Simulation summary

- a-Si0.77Y0.23O1.002N0.589: a learned potential density 3.283 g/cm³, number density 77.202 atoms/nm³, mean coordination of the cations 4.551
- LuBi3O6 in R-3: r2SCAN meta-GGA density 8.83 g/cm³, energy above competing phases 67 meV/atom, cohesive energy 4.68 eV/atom
- amorphous Fe69Zr13Ni11B7 alloy: r2SCAN meta-GGA (remark: a learned potential made the glass) density 7.51 g/cm³
- cubic Na2InBi in Fm-3m: r²SCAN+rVV10 density 5.71 g/cm³, energy above competing phases 81 meV/atom, cohesive energy 2.17 eV/atom, states at Fermi level 0.02 per eV per atom
- rhombohedral RbYSe2 in R-3m: r2SCAN meta-GGA density 4.491 g/cm³, mean distance to the nearest neighbour 3.029 Å, lattice constant a 4.225 Å, lattice constant c 23.85 Å, mean distance from the Y site to its 6 nearest neighbours 2.894 Å
- L12 titanium trialuminide in Pm-3m: r2SCAN meta-GGA density 3.44 g/cm³, energy above competing phases 32 meV/atom, states at Fermi level 0.55 per eV per atom; vs experimental value: TiAl3 (I4/mmm): density = 3.35 g/cm³
- theta-aluminum oxide: r²SCAN+rVV10 density 3.64 g/cm³, energy above competing phases 30 meV/atom, cohesive energy 6.55 eV/atom; vs experimental value: density = 3.56 g/cm³ (θ, monoclinic); Al2O3 (phase not stated): cohesive energy = 6.343 eV per atom (enthalpy of atomization)
- tetragonal AgCuIn10S16 in P-4m2: HSE06 hybrid DFT density 4.83 g/cm³, energy above competing phases -1 meV/atom
- rhombohedral Ge3Te4 in R-3m: rev-vdW-DF2 density 6.27 g/cm³, energy above competing phases 30 meV/atom, states at Fermi level 0.64 per eV per atom
- orthorhombic SrCuF4 in Cmcm: r2SCAN meta-GGA density 4.654 g/cm³, mean distance to the nearest neighbour 2.058 Å, lattice constant a 4.149 Å, lattice constant b 14.38 Å, lattice constant c 5.433 Å, mean distance from the Cu site to its 6 nearest neighbours 1.987 Å
- monoclinic KVO2 in C2/m: r²SCAN+U density 4.10 g/cm³, energy above competing phases 34 meV/atom
- Co3ZnC in Pm-3m: r2SCAN meta-GGA density 8.19 g/cm³, energy above competing phases 131 meV/atom, cohesive energy 4.55 eV/atom
- trigonal Bi7AlGe8Te20 in P3m1, spin-unpolarized: r²SCAN+D4 density 6.86 g/cm³
- tetragonal MgBePb2P4 in I-4: r2SCAN meta-GGA density 5.048 g/cm³, mean distance to the nearest neighbour 2.348 Å, lattice constant a 5.687 Å, lattice constant c 11.63 Å, mean distance from the Pb site to its 4 nearest neighbours 2.625 Å
- amorphous Sn60Zn40 oxide: r²SCAN+rVV10 (remark: a learned potential made the glass) density 6.378 g/cm³, Young's modulus 119.402 GPa, mean coordination of the cations 5.361, mean bond length 2.050 Å, formation energy -1.704 eV/atom
- amorphous 67.5SnO2–19.9Al2O3–12.6Ga2O3 (mol%): r²SCAN+rVV10 (remark: a learned potential made the glass) density 5.56 g/cm³
- a-Hf0.8Lu0.2O0.76N0.76: r²SCAN+rVV10 (remark: a learned potential made the glass) density 10.0 g/cm³
- orthorhombic Ni3ZnN in Cmcm: r2SCAN meta-GGA density 8.31 g/cm³, energy above competing phases 93 meV/atom, cohesive energy 4.12 eV/atom, states at Fermi level 0.34 per eV per atom
- clinopyroxene CaZnGe2O6 in C2/c: r2SCAN meta-GGA density 4.82 g/cm³, energy above competing phases 10 meV/atom, cohesive energy 4.99 eV/atom
- triclinic C3H5NTe2 in P-1, at 4 GPa: HSE06+D3 density 3.926 g/cm³, mean distance to the nearest neighbour 1.273 Å, shortest distance from C to its first shell of neighbours 1.086 Å, longest distance from C to its first shell of neighbours 1.301 Å, change in volume -24.24 %
- orthorhombic barium metavanadate in C222: r²SCAN+U density 3.92 g/cm³, energy above competing phases -11 meV/atom
- trigonal NiGeTeO6 in P-31c: r²SCAN+U density 6.19 g/cm³, energy above competing phases 18 meV/atom
- tetragonal Ag2CdSnTe4 in I-42m: r²SCAN+rVV10 density 5.97 g/cm³, energy above competing phases 26 meV/atom, cohesive energy 2.87 eV/atom
- a-Sb40S41Se10Te9: r²SCAN+rVV10 (remark: a learned potential made the glass) density 4.602 g/cm³, Young's modulus 20.2 GPa, mean coordination 2.49, mean bond length 2.583 Å, formation energy -0.181 eV/atom